CuHg2AlS4 (I-4, tetragonal), aluminum-on-copper antisite defect, in the growth that favours it most
functional: r2SCAN with HSE06 band edges
remark: further charges may be stable
defect formation enthalpy with the Fermi energy at midgap: 0.10 eV

Zn2SiO4-II, fluorine replacing oxygen, in the growth that favours it most
functional: r2SCAN with HSE06 band edges
remark: further charges may be stable
defect formation enthalpy with the Fermi energy at midgap: -0.11 eV

CsHoCdTe3 (Cmcm), Cd vacancy, in the growth that favours it most
functional: r2SCAN+rVV10 with HSE06 band edges
defect formation enthalpy with the Fermi energy at midgap: 0.20 eV

V2O5 (Pnma), O vacancy, site 4c at 0.29 0.25 0.88, in equilibrium with the phases into which the crystal would decompose
functional: r2SCAN+rVV10 with HSE06 band edges
remark: further charges may be stable
defect formation enthalpy with the Fermi energy at midgap: -0.45 eV

AlSiO3 (P-31m, trigonal), nitrogen replacing oxygen, in the growth that favours it most
functional: r2SCAN with HSE06 band edges
remark: further charges may be stable
defect formation enthalpy with the Fermi energy at midgap: 1.61 eV

PbUO2(SeO3)2 (Pmc21, orthorhombic), oxygen-site vacancy, site 4c at 0.35 0.35 0.61, in the growth that favours it most
functional: r2SCAN with HSE06 band edges
remark: further charges may be stable
defect formation enthalpy with the Fermi energy at midgap: 0.93 eV

Ag2CO3 (P21/m, monoclinic), chlorine replacing oxygen, site 2e at 0.97 0.25 0.96, in equilibrium with the phases into which the crystal would decompose
functional: r2SCAN with HSE06 band edges
remark: further charges may be stable
defect formation enthalpy with the Fermi energy at midgap: 2.50 eV

ScF3 (Pm-3m, cubic), fluorine interstitial, in the growth that favours it most
functional: r2SCAN with HSE06 band edges
defect formation enthalpy with the Fermi energy at midgap: -0.10 eV

Li8Nb2O9 (P-1, triclinic), oxygen interstitial, in the growth that favours it most
functional: r2SCAN with HSE06 band edges
defect formation enthalpy with the Fermi energy at midgap: 1.34 eV

3R-MoS2 (R3m), interstitial S, in the growth that favours it most
functional: r2SCAN+rVV10 with HSE06 band edges
defect formation enthalpy with the Fermi energy at midgap: 3.07 eV

NbRhGe (F-43m, cubic), arsenic replacing germanium, in the growth that favours it most
functional: r2SCAN with HSE06 band edges
remark: further charges may be stable
defect formation enthalpy with the Fermi energy at midgap: -0.22 eV

tetragonal SrTiO3, hydrogen interstitial, in the growth that favours it most
functional: r2SCAN with HSE06 band edges
remark: By its imaginary polar vibration the perfect crystal would distort at 0 K, and these numbers are for the undistorted form
defect formation enthalpy with the Fermi energy at midgap: 0.46 eV

Ag2ScInO4 (P-3m1, trigonal), fluorine replacing oxygen, site 2d at 1/3 2/3 0.08, in equilibrium with the phases into which the crystal would decompose
functional: r2SCAN with HSE06 band edges
defect formation enthalpy with the Fermi energy at midgap: 0.90 eV

wurtzstannite Cu2ZnSnS4, tin-site vacancy, in the growth that favours it most
functional: r2SCAN with HSE06 band edges
defect formation enthalpy with the Fermi energy at midgap: 3.52 eV

ZnAlAsSe (R3m, rhombohedral), oxygen replacing arsenic, in the growth that favours it most
functional: r2SCAN with HSE06 band edges
defect formation enthalpy with the Fermi energy at midgap: 2.54 eV

ordered Ga0.875Al0.125P (F-43m, cubic), gallium interstitial, in the growth that favours it most
functional: r2SCAN with HSE06 band edges
remark: further charges may be stable
defect formation enthalpy with the Fermi energy at midgap: 3.42 eV

CuScS2 (P3m1), interstitial Sc, in the growth that favours it most
functional: r2SCAN with HSE06 band edges
remark: further charges may be stable
defect formation enthalpy with the Fermi energy at midgap: 2.86 eV

Ga4TiO8 (C2/m, monoclinic), nitrogen replacing oxygen, site 4i at 0.35 0 0.54, in the growth that favours it most
functional: r2SCAN with HSE06 band edges
defect formation enthalpy with the Fermi energy at midgap: 2.24 eV

ZnBe3Te4 (P-43m, cubic), tellurium interstitial, in the growth that favours it most
functional: r2SCAN with HSE06 band edges
remark: further charges may be stable
defect formation enthalpy with the Fermi energy at midgap: 3.57 eV

CaB4S7 (Pmn21), interstitial S, in the growth that favours it most
functional: r2SCAN with HSE06 band edges
defect formation enthalpy with the Fermi energy at midgap: 2.93 eV

cotunnite-type CaH2, lanthanum replacing calcium, in the growth that favours it most
functional: r2SCAN with HSE06 band edges
remark: further charges may be stable
defect formation enthalpy with the Fermi energy at midgap: -0.37 eV

2H-MoSe2 (P63/mmc, hexagonal), selenium-on-molybdenum antisite defect, in the growth that favours it most
functional: r2SCAN+rVV10 with HSE06 band edges
remark: further charges may be stable; The perfect crystal gains by a distortion that a defect or a carrier set off in another calculation, so it is probably unstable at 0 K, and these numbers are for the undistorted form
defect formation enthalpy with the Fermi energy at midgap: 2.99 eV

CaBi2HfO6 (R3, rhombohedral), fluorine replacing oxygen, site 9b at 0.03 0.75 0.61, in the growth that favours it most
functional: r2SCAN with HSE06 band edges
remark: further charges may be stable
defect formation enthalpy with the Fermi energy at midgap: 0.29 eV

MgAl2S4 (R-3m), S vacancy, site 6c at 0 0 0.3, in the growth that favours it most
functional: r2SCAN+rVV10 with HSE06 band edges
remark: further charges may be stable
defect formation enthalpy with the Fermi energy at midgap: 1.14 eV

Ca2BiF (P21/c, monoclinic), samarium replacing calcium, site 4e at 0.36 0.51 0.22, in the growth that favours it most
functional: r2SCAN+rVV10 with HSE06 band edges
defect formation enthalpy with the Fermi energy at midgap: 0.35 eV

SiSe2 (P21/c, monoclinic), oxygen replacing selenium, site 4e at 0.49 0.19 0.73, in the growth that favours it most
functional: r2SCAN+rVV10 with HSE06 band edges
defect formation enthalpy with the Fermi energy at midgap: 0.74 eV

BaSrCu2Se2F2 (P4mm, tetragonal), selenium-site vacancy, site 1a at 0 0 0.5, in the growth that favours it most
functional: r2SCAN with HSE06 band edges
defect formation enthalpy with the Fermi energy at midgap: 2.35 eV

YZnPO (R-3m), Mg on Y's site, in the growth that favours it most
functional: r2SCAN with HSE06 band edges
defect formation enthalpy with the Fermi energy at midgap: 0.73 eV

Ag3AuSeS (I213, cubic), selenium-on-sulfur antisite defect, in the growth that favours it most
functional: r2SCAN with HSE06 band edges
defect formation enthalpy with the Fermi energy at midgap: 0.01 eV

Cu2ZnSnSeS3 (P1, triclinic), lithium replacing zinc, in the growth that favours it most
functional: r2SCAN with HSE06 band edges
defect formation enthalpy with the Fermi energy at midgap: 0.20 eV

Ag2BeSiS4 (I-4, tetragonal), nitrogen replacing sulfur, in the growth that favours it most
functional: r2SCAN with HSE06 band edges
remark: further charges may be stable
defect formation enthalpy with the Fermi energy at midgap: 1.67 eV

PdGeO4 (C2/m, monoclinic), arsenic replacing germanium, in equilibrium with the phases into which the crystal would decompose
functional: r2SCAN+rVV10 with HSE06 band edges
remark: further charges may be stable
defect formation enthalpy with the Fermi energy at midgap: -0.38 eV